First-principles data

Q: What does r2SCAN+U give for Co<sub>3</sub>F<sub>8</sub>Zn in C222?
A: The mean Bader charge (Zn) is 1.50 e, the mean Bader charge (Co) is 1.55 e and the mean Bader charge (F) is -0.77 e.

Task: estimate the r2SCAN with HSE06 band edges result for C on O's site in Sc2TeO6 in P42/mnm (site 4f at 0.29 0.29 0) (remark: further charges may be stable).
Answer: zero phonon line (hole capture at charge +3) 2.32 eV and relaxation energy (hole capture at charge +3) 1.65 eV

Q: What does PBEsol give for NaAcPb2SeS3 in Immm?
A: The energy of formation is -1.2 eV per atom.

Q: What does r2SCAN give for N<sub>3</sub>TiZr<sub>2</sub> in I4/mmm?
A: The mean Bader basin volume (Zr) is 11.0 Å³, the mean Bader basin volume (Ti) is 8.9 Å³ and the mean Bader basin volume (N) is 12.4 Å³.

Task: estimate the r2SCAN result for BaInSn<sub>4</sub> in Immm.
Answer: shear modulus 21.6 GPa, Young's modulus 54.1 GPa, Poisson ratio 0.25, density 6.48 g/cm³, hydrostatic bulk modulus 35.6 GPa and universal anisotropy index 0.31

Q: What does HSE06 with spin–orbit coupling give for holes in CaGeN2 in I-42d?
A: The highest power factor over relaxation time (300 K) is 4.6 ×10¹⁰ W/(m K² s), the highest power factor over relaxation time (600 K) is 16 ×10¹⁰ W/(m K² s) and the highest power factor over relaxation time (900 K) is 33 ×10¹⁰ W/(m K² s).

Q: What does r2SCAN give for NaLiTl2F8 in P2/m?
A: The hole mass (along b) is 2.4 m_e, the hole mass (along c) is 2.5 m_e and the hole mass (normal to the bc plane) is 36 m_e.

Q: What does r2SCAN give for BiInMg<sub>2</sub>O<sub>6</sub> in R3 (remark: signs depend on the cell's orientation)?
A: The ions' part of the Pockels coefficient (r13) is 3.09 pm/V, the ions' part of the Pockels coefficient (r11) is -0.28 pm/V, the ions' part of the Pockels coefficient (r33) is 1.51 pm/V, the ions' part of the Pockels coefficient (r22) is 0.14 pm/V, the ions' part of the Pockels coefficient (r41) is 0.14 pm/V and the ions' part of the Pockels coefficient (r51) is 0.26 pm/V.

Q: What does PBEsol give for ordered Cd<sub>0.2</sub>Hg<sub>0.2</sub>Zn<sub>0.6</sub>Se in Imm2 (+2% biaxial strain in the (001) plane)?
A: The volume is 25 Å³ per atom.

Task: estimate the r2SCAN with spin–orbit coupling result for CoIrNi in Cmcm.
Answer: magnetic anisotropy constant 20.9 MJ/m³, magnetic anisotropy energy 2.4 meV per magnetic atom, magnetic anisotropy field 47 T, magnetic hardness parameter 4.62, bound on the energy product 245 kJ/m³ and spin magnetisation 1.11 T

Q: What does r2SCAN give for the (110) surface of GaRh<sub>2</sub>Ta in I4/mmm?
A: The work function is 4.3 eV.

Q: What does r2SCAN give for Ga<sub>2</sub>S<sub>2</sub>Se<sub>2</sub>Zn in C2?
A: The largest Pockels coefficient is 3.40 pm/V, the largest n3r is 51.4 pm/V and the largest n3r over the permittivity along the field is 5.53 pm/V.

Q: What does r2SCAN+U give for B<sub>5</sub>NdNiO<sub>10</sub> in P2<sub>1</sub>/c?
A: The effective density of valence states at 300 K is 7e+20 per cm³, the distance to the next valence band of its spin is 0.00 eV and the distance to the valence top of the other spin is 0.15 eV.

Task: estimate the r2SCAN+rVV10 result for Zn2P2S6 in R-3.
Answer: rms displacement along one axis at 0 K (Zn) 0.056 Å, rms displacement along one axis at 0 K (P) 0.046 Å and rms displacement along one axis at 0 K (S) 0.054 Å

Q: What does r2SCAN+rVV10 give for BaZnSe2 in Pmc21?
A: The energy of formation is -1.5 eV per atom.

Q: What does r2SCAN give for Al<sub>3</sub>H<sub>12</sub>La in R-3m?
A: The energy of formation is -0.2 eV per atom.

Task: estimate the r2SCAN result for ordered YGa<sub>0.5</sub>Al<sub>0.5</sub> in Fm-3m.
Answer: interband ε2 (3 eV) 15 and interband ε2 (5 eV) 5.7

Task: estimate the r2SCAN result for Al<sub>2</sub>GaGe<sub>2</sub>PdSc<sub>3</sub> in Amm2.
Answer: energy of formation -0.8 eV per atom

Q: What does r2SCAN give for the (105) surface of Pd<sub>2</sub>Sb<sub>2</sub>SrTi in I-42d (remark: may be polar)?
A: The surface energy is 0.9 J/m².

Task: estimate the r2SCAN result for O<sub>3</sub>RuSr in C2/m (at 600 K).
Answer: median free path (heat carriers) 14 nm, median speed (heat carriers) 3.3 km/s and median lifetime (heat carriers) 4.1 ps

Q: What does HSE06 give for tetragonal O<sub>3</sub>W in P4/nmm (+6.75% shear strain between [100] and [001])?
A: The computed smallest direct gap is 1.730 eV, the energy relative to the unstrained cell is 12.40 meV/atom and the shear stress is 4.213 GPa.
Experimentally, unstrained O3W (P21/c) has a smallest direct gap of 3.5 eV (direct optical gap, photoelectrochemical).

Q: What does r2SCAN give for O<sub>2</sub>Ti(B)?
A: The density is 3.72 g/cm³, the energy above competing phases is -149 meV/atom and the cohesive energy is 6.78 eV/atom.
Experiment gives it a density of 3.73 g/cm³ (TiO2(B), monoclinic). Experiment gives TiO2 (phase not stated) a cohesive energy of 1913 kJ/mol (atomisation enthalpy at 298 K).

Task: estimate the r2SCAN result for ilmenite-type CdO<sub>3</sub>Ti.
Answer: mean phonon frequency (Cd) 129 cm-1, mean phonon frequency (Ti) 313 cm-1 and mean phonon frequency (O) 423 cm-1

Q: What does r2SCAN give for V in Pmma?
A: The interband ε2 (3 eV) is 23 and the interband ε2 (5 eV) is 10.